Calculated properties

According to DFT-LDA, ordered ZrIBr₀.₇₅Cl₀.₂₅ in P1 (remark: doubtful: the gap is so narrow that the bands may be inverted) has a hole effective mass mh* harmonically averaged over directions of 0.825 m_0. At the HSE level, C₁₀H₁₄O₄Pt in P-1 (remark: doubtful) shows a hole effective mass mh* harmonically averaged over directions of 1.952 m_0. At the GLLB-SC level, C₅N₄ in R3c (P = 3 GPa) (remark: doubtful) shows a hole effective mass mh* harmonically averaged over directions of 2.602 m_0. At the GGA-PBEsol level, Ba2MgBi2 in Cmc21 shows a hole effective mass mh* harmonically averaged over directions of 0.188 m_0, a Hill-averaged shear modulus GH of 15.70 GPa, a polycrystalline Young's modulus (Hill) of 39.83 GPa, a Poisson's ratio νH in the Hill approximation of 0.268 and a polycrystalline longitudinal sound velocity of 2.848 km/s. At the r²SCAN+D3(BJ) level, InSbSSe2 in P3m1 (-1% uniaxial strain along [11-20]) shows a hole effective mass mh* harmonically averaged over directions of 0.518 m_0, a median optical transition energy of 3.461 eV, an energy difference ΔE with respect to the unstrained lattice of 0.438 meV/atom and a tension-positive uniaxial stress of -0.518 GPa. At the GGA-PBEsol level, TiRuO3 in R3c shows a hole effective mass mh* harmonically averaged over directions of 0.581 m_0. At the AM05 level, Cd₃SSe₂ in P3m1 shows a hole effective mass mh* harmonically averaged over directions of 0.237 m_0. At the HSE06+D3(BJ) level, C₄H₈N₁₂Se₆ in P2₁/c (remark: doubtful: the gap is so narrow that the bands may be inverted) shows a hole effective mass mh* harmonically averaged over directions of 0.832 m_0. At the MS-B86bl level, MoPt₂Se₂S₃Te in P1 (remark: doubtful) shows a hole effective mass mh* harmonically averaged over directions of 0.906 m_0. At the TM level, ordered Ga₀.₆Al₀.₄P₀.₂As₀.₈ in Cm shows a hole effective mass mh* harmonically averaged over directions of 0.215 m_0. At the TASK level, C₁₈H₈O₄ in P2₁/c shows a hole effective mass mh* harmonically averaged over directions of 8.063 m_0. At the HSE level, In₂AlPTe₃ in Cm (remark: doubtful) shows a hole effective mass mh* harmonically averaged over directions of 0.342 m_0. At the DFT-LDA level, CsYIn₂Br₆ in R3 (remark: doubtful: it relaxed to a cell whose proportions differ from the given one's by over 8%) shows a hole effective mass mh* harmonically averaged over directions of 0.920 m_0. According to GGA-PBEsol, GdOH in R-3m (+3% biaxial strain in the (0001) plane, other dimensions held) has a hole effective mass mh* harmonically averaged over directions of 0.779 m_0, a highest spin magnetic moment among all atomic sites of 6.779 Bohr magnetons, an energy difference ΔE with respect to the unstrained lattice of 18.93 meV/atom and a mean in-plane normal stress in the tension-positive convention of 7.593 GPa. According to r²SCAN, CsLiZnO₂ in P3m1 has a hole effective mass mh* harmonically averaged over directions of 1.988 m_0. According to rVV10, Ga₄Al₂P₃As₃ in P-4m2 has a hole effective mass mh* harmonically averaged over directions of 0.192 m_0. According to DFT-LDA, AuBiW₂O₈ in I-4 (remark: doubtful) has a hole effective mass mh* harmonically averaged over directions of 4.465 m_0. At the r²SCAN level, ordered ZrRhSb₀.₂₅As₀.₇₅ in P-43m (ε_[001] = -2.25%, uniaxial) shows a hole effective mass mh* harmonically averaged over directions of 0.344 m_0, an energy difference ΔE with respect to the unstrained lattice of 4.761 meV/atom and a tension-positive uniaxial stress of -3.514 GPa. According to optB88-vdW, SbNTe in P2₁/c (remark: doubtful: the cell isn't fully relaxed) has a hole effective mass mh* harmonically averaged over directions of 0.246 m_0. According to DFT-LDA, Na₂H₄InO₄I in P4/nmm (remark: doubtful) has a hole effective mass mh* harmonically averaged over directions of 1.271 m_0. At the DFT-LDA level, ordered AgGe₀.₅Si₀.₅Se₂ in Fmm2 shows a hole effective mass mh* harmonically averaged over directions of 0.511 m_0. At the MS2 level, PbAl2O4 in P6322 shows a hole effective mass mh* harmonically averaged over directions of 3.307 m_0. According to HSE, TlZn2I5 in C2 (remark: doubtful) has a hole effective mass mh* harmonically averaged over directions of 1.977 m_0. According to rVV10, C14H8Fe2N6O4S4 in P-1 (at 6 GPa) (remark: doubtful: the cell isn't fully relaxed) has a hole effective mass mh* harmonically averaged over directions of 1.951 m_0 and a highest spin magnetic moment among all atomic sites of 0.970 Bohr magnetons.